zinc-blende GaAs in F-43m, -3% biaxial strain in the (111) plane by r²SCANh => computed smallest direct gap 1.619 eV; vs lab value: unstrained GaAs (sphalerite, F-43m): band gap = 1.43 eV (at Γ)